Simulation summary

formula, space group, method, result
VMnRuPt, #47, DFT (r2SCAN), bare intraband plasma frequency ħω_p 4.78 eV; minimum unscreened plasma energy over polarizations 4.58 eV; energy of the lowest plasmon mode 11.78 eV; solar energy absorption of an opaque layer 38 %; visible light transmission (VLT) through a 10 nm film 11 %; width of the hyperbolic frequency range 0.00 eV
Ru5Rh3, #25, DFT (r2SCAN), bare intraband plasma frequency ħω_p 6.64 eV; minimum unscreened plasma energy over polarizations 5.90 eV; energy of the lowest plasmon mode 10.24 eV; LSPR quality factor −ε′/ε″ (λ = 633 nm) 0.23; solar energy absorption of an opaque layer 25 %; visible light transmission (VLT) through a 10 nm film 7 %
Cu2PdAl, #216, DFT (r2SCAN), bare intraband plasma frequency ħω_p 8.80 eV; energy of the lowest plasmon mode 15.33 eV; LSPR quality factor −ε′/ε″ (λ = 633 nm) 4.0; solar energy absorption of an opaque layer 19 %; visible light transmission (VLT) through a 10 nm film 53 %; ⟨ε2^inter⟩ (800–2500 nm) 1.9
Ca2Au4InGe3, #115, DFT (r2SCAN), bare intraband plasma frequency ħω_p 5.29 eV; minimum unscreened plasma energy over polarizations 5.14 eV; energy of the lowest plasmon mode 12.47 eV; LSPR quality factor −ε′/ε″ (λ = 633 nm) 0.36; solar energy absorption of an opaque layer 38 %; visible light transmission (VLT) through a 10 nm film 37 %
CaIn15Sn4, #123, DFT (r2SCAN), bare intraband plasma frequency ħω_p 5.90 eV; minimum unscreened plasma energy over polarizations 5.35 eV; energy of the lowest plasmon mode 11.44 eV; LSPR quality factor −ε′/ε″ (λ = 633 nm) 1.8; solar energy absorption of an opaque layer 13 %; visible light transmission (VLT) through a 10 nm film 13 %
TiIr6Ga5, Immm, DFT (r2SCAN), bare intraband plasma frequency ħω_p 4.18 eV; minimum unscreened plasma energy over polarizations 2.81 eV; energy of the lowest plasmon mode 20.56 eV; solar energy absorption of an opaque layer 46 %; visible light transmission (VLT) through a 10 nm film 22 %; width of the hyperbolic frequency range 0.00 eV
CoNi5Zn4, #123, DFT (r2SCAN), bare intraband plasma frequency ħω_p 5.44 eV; minimum unscreened plasma energy over polarizations 5.21 eV; energy of the lowest plasmon mode 11.53 eV; LSPR quality factor −ε′/ε″ (λ = 633 nm) 0.60; solar energy absorption of an opaque layer 33 %; visible light transmission (VLT) through a 10 nm film 29 %
BaSbAs, #38, r²SCAN+rVV10, bare intraband plasma frequency ħω_p 2.80 eV; minimum unscreened plasma energy over polarizations 0.81 eV; energy of the lowest plasmon mode 12.05 eV; LSPR quality factor −ε′/ε″ (λ = 633 nm) 0.26; solar energy absorption of an opaque layer 52 %; visible light transmission (VLT) through a 10 nm film 47 %
Ba2In2Sn7, #12, DFT (r2SCAN), bare intraband plasma frequency ħω_p 2.68 eV; minimum unscreened plasma energy over polarizations 2.30 eV; energy of the lowest plasmon mode 11.22 eV; LSPR quality factor −ε′/ε″ (λ = 633 nm) 0.10; solar energy absorption of an opaque layer 39 %; visible light transmission (VLT) through a 10 nm film 20 %
Fe4Pt5Ag, #123, DFT (r2SCAN), bare intraband plasma frequency ħω_p 6.43 eV; minimum unscreened plasma energy over polarizations 5.12 eV; energy of the lowest plasmon mode 22.57 eV; LSPR quality factor −ε′/ε″ (λ = 633 nm) 0.03; solar energy absorption of an opaque layer 36 %; visible light transmission (VLT) through a 10 nm film 17 %
SrPdAuAl2, P4/nmm, DFT (r2SCAN), bare intraband plasma frequency ħω_p 4.83 eV; minimum unscreened plasma energy over polarizations 3.76 eV; energy of the lowest plasmon mode 12.71 eV; LSPR quality factor −ε′/ε″ (λ = 633 nm) 0.54; solar energy absorption of an opaque layer 31 %; visible light transmission (VLT) through a 10 nm film 30 %
BaZn3, #59, DFT (r2SCAN), bare intraband plasma frequency ħω_p 4.37 eV; minimum unscreened plasma energy over polarizations 1.99 eV; energy of the lowest plasmon mode 9.38 eV; LSPR quality factor −ε′/ε″ (λ = 633 nm) 0.48; solar energy absorption of an opaque layer 38 %; visible light transmission (VLT) through a 10 nm film 40 %
Ti2PdAuAl2, P-6m2, DFT (r2SCAN), bare intraband plasma frequency ħω_p 3.74 eV; minimum unscreened plasma energy over polarizations 3.10 eV; energy of the lowest plasmon mode 15.63 eV; LSPR quality factor −ε′/ε″ (λ = 633 nm) 0.04; solar energy absorption of an opaque layer 45 %; visible light transmission (VLT) through a 10 nm film 27 %
Zr5Co4Ru, #123, DFT (r2SCAN), bare intraband plasma frequency ħω_p 4.22 eV; minimum unscreened plasma energy over polarizations 3.51 eV; energy of the lowest plasmon mode 14.19 eV; solar energy absorption of an opaque layer 48 %; visible light transmission (VLT) through a 10 nm film 24 %; width of the hyperbolic frequency range 0.00 eV
Sr2Mg4Au3Zn, #115, DFT (r2SCAN), bare intraband plasma frequency ħω_p 4.75 eV; minimum unscreened plasma energy over polarizations 3.68 eV; energy of the lowest plasmon mode 8.29 eV; LSPR quality factor −ε′/ε″ (λ = 633 nm) 1.2; solar energy absorption of an opaque layer 22 %; visible light transmission (VLT) through a 10 nm film 36 %
La3Al, #221, DFT (r2SCAN), bare intraband plasma frequency ħω_p 4.10 eV; energy of the lowest plasmon mode 10.37 eV; LSPR quality factor −ε′/ε″ (λ = 633 nm) 0.51; solar energy absorption of an opaque layer 33 %; visible light transmission (VLT) through a 10 nm film 18 %; ⟨ε2^inter⟩ (800–2500 nm) 42
Y2Pd5Au, #55, DFT (r2SCAN), bare intraband plasma frequency ħω_p 4.08 eV; minimum unscreened plasma energy over polarizations 3.82 eV; energy of the lowest plasmon mode 0.84 eV; spectral width of the transmission window above the plasmon 0.00 eV; solar energy absorption of an opaque layer 48 %; visible light transmission (VLT) through a 10 nm film 15 %
Y3PtGe3, C2/m, DFT (r2SCAN), bare intraband plasma frequency ħω_p 2.57 eV; minimum unscreened plasma energy over polarizations 2.20 eV; energy of the lowest plasmon mode 15.20 eV; solar energy absorption of an opaque layer 51 %; visible light transmission (VLT) through a 10 nm film 31 %; width of the hyperbolic frequency range 0.00 eV
Sr4Pd2Pt, #166, DFT (r2SCAN), bare intraband plasma frequency ħω_p 2.65 eV; energy of the lowest plasmon mode 9.65 eV; solar energy absorption of an opaque layer 48 %; visible light transmission (VLT) through a 10 nm film 32 %; width of the hyperbolic frequency range 0.00 eV; ⟨ε2^inter⟩ (800–2500 nm) 26
TiMn5Al4, #123, DFT (r2SCAN), bare intraband plasma frequency ħω_p 4.86 eV; minimum unscreened plasma energy over polarizations 3.78 eV; energy of the lowest plasmon mode 17.44 eV; solar energy absorption of an opaque layer 44 %; visible light transmission (VLT) through a 10 nm film 27 %; width of the hyperbolic frequency range 0.00 eV
Sc5RuAl4, #123, DFT (r2SCAN), bare intraband plasma frequency ħω_p 3.19 eV; minimum unscreened plasma energy over polarizations 2.99 eV; energy of the lowest plasmon mode 14.17 eV; solar energy absorption of an opaque layer 45 %; visible light transmission (VLT) through a 10 nm film 19 %; width of the hyperbolic frequency range 0.00 eV
HoTc2, P63/mmc, DFT (r2SCAN), bare intraband plasma frequency ħω_p 4.06 eV; minimum unscreened plasma energy over polarizations 3.95 eV; energy of the lowest plasmon mode 10.30 eV; LSPR quality factor −ε′/ε″ (λ = 633 nm) 0.27; solar energy absorption of an opaque layer 32 %; visible light transmission (VLT) through a 10 nm film 15 %
YPdGa2, #63, DFT (r2SCAN), bare intraband plasma frequency ħω_p 4.40 eV; minimum unscreened plasma energy over polarizations 4.29 eV; energy of the lowest plasmon mode 13.89 eV; LSPR quality factor −ε′/ε″ (λ = 633 nm) 0.08; solar energy absorption of an opaque layer 44 %; visible light transmission (VLT) through a 10 nm film 27 %
Au2SnSb, #123, DFT (r2SCAN), bare intraband plasma frequency ħω_p 9.49 eV; minimum unscreened plasma energy over polarizations 9.23 eV; energy of the lowest plasmon mode 9.95 eV; LSPR quality factor −ε′/ε″ (λ = 633 nm) 0.96; solar energy absorption of an opaque layer 15 %; visible light transmission (VLT) through a 10 nm film 14 %